We ran DFT (PBE) on L12 Fe3Pt (No. 221) and found that its net moment per formula unit is 8.55 μB.

When Zn2InNbN4 (No. 121) is calculated with r2SCAN+rVV10, the net moment is 0.00 μB/formula unit.

We ran DFT (PBE) on LiNiFeF6 (No. 8) and found that its magnetic moment per formula unit is 0.00 μB.

When PdGaF7 (No. 63) is calculated with r2SCAN+rVV10, the net moment is 0.00 μB/formula unit.

When KCrO2 (No. 194) is calculated with r2SCAN meta-GGA, the total magnetic moment is 0.00 μB per formula unit.

When Mo4RhB4 (No. 47) is calculated with r2SCAN meta-GGA, the total magnetic moment is 0.00 μB per formula unit.

When InGa2CrSe6 (No. 15) is calculated with r2SCAN meta-GGA, the magnetic moment is 0.00 μB/formula unit.

When GdSH (P-6m2) is calculated with LDA (VWN) (remark: other calculations of this phase find no net moment), the net moment per formula unit is 7.00 μB.

When NiMnS2 (P3m1) is calculated with r2SCAN meta-GGA, the net magnetic moment is 0.00 μB per formula unit.

When Ga7AlBi8 (No. 216) is calculated with r2SCAN+rVV10, the total spin moment is 0.00 μB per formula unit.

When Ir5PtIn3SnS4 (P2) is calculated with HSE06 hybrid DFT, the total spin moment is 0.00 μB per formula unit.

When Na5Ca2 (No. 166) is calculated with DFT (PBEsol), the magnetic moment per formula unit is 0.00 μB.

We ran r2SCAN meta-GGA on MnCrO3 (No. 2) and found that its net magnetic moment is 0.00 μB/formula unit.

When CHCuN7 (No. 19) is calculated with r2SCAN+rVV10, the net magnetic moment is 0.00 μB/formula unit.

When Ba4Pd3Si5 (No. 146) is calculated with DFT (PBEsol), the magnetic moment per formula unit is 0.00 μB.

We ran r2SCAN+rVV10 on InZr2S4 (No. 8) and found that its total magnetic moment per formula unit is 0.00 μB.

We ran HSE06 hybrid DFT on Co3Ni4Pd (P2/m) (remark: another spin order may be lower) and found that its total spin moment is 9.27 μB/formula unit.

We ran r2SCAN meta-GGA on Na3TbHfO5 (C2/m) (remark: 4f moments left out) and found that its total spin moment is 0.00 μB per formula unit.

When CaAgO2 (No. 64) is calculated with r2SCAN meta-GGA, the total magnetic moment per formula unit is 0.00 μB.

When Sm3AlO6 (No. 148) is calculated with r2SCAN+rVV10 (remark: 4f moments left out), the total spin moment per formula unit is 0.00 μB.

We ran r2SCAN+rVV10 on ZrNbMoS5 (C2/c) and found that its magnetic moment per formula unit is 0.00 μB.

We ran HSE06 hybrid DFT on Mn4Pd3Fe (No. 123) (remark: another spin order may be lower) and found that its net magnetic moment is 21.24 μB per formula unit.

When W2Tc5Ge2 (P3m1) is calculated with DFT (PBEsol), the magnetic moment is 0.00 μB per formula unit.

When Y6Co4AgAu (No. 139) is calculated with GAM (remark: another spin order may be lower), the net moment per formula unit is 2.28 μB.